Calculated properties

Ge–Se–S glass (22 at.% Ge, 13 at.% Se and 65 at.% S) was studied in r²SCAN+rVV10 (remark: a learned potential made the glass; this method failed its lab check; its conductivities tend to be low), where its κ at 300 K in the Allen-Feldman model equals 0.156 W m-1 K-1 and its thermal diffusivity κ/(ρc) at 300 K equals 0.121 mm²/s. Within r²SCAN+rVV10, Si-Zr-O-N glass (cation ratio Si:Zr = 95:5, N/(N+O) = 0.4) (remark: a learned potential made the glass; the cells have voids; this method failed its lab check; its conductivities tend to be low) is found to have a κ at 300 K in the Allen-Feldman model of 0.925 W m-1 K-1 and a thermal diffusivity κ/(ρc) at 300 K of 0.518 mm²/s. Within r²SCAN+rVV10, In–Se glass (9 at.% In and 91 at.% Se) (remark: a learned potential made the glass; this method failed its lab check; its conductivities tend to be low) is found to have a κ at 300 K in the Allen-Feldman model of 0.136 W m-1 K-1 and a thermal diffusivity κ/(ρc) at 300 K of 0.104 mm²/s. Within r²SCAN+rVV10, Ge–Si–Se glass (26 at.% Ge, 5 at.% Si and 69 at.% Se) (remark: a learned potential made the glass; this method failed its lab check; its conductivities tend to be low) is found to have a κ at 300 K in the Allen-Feldman model of 0.141 W m-1 K-1 and a thermal diffusivity κ/(ρc) at 300 K of 0.113 mm²/s.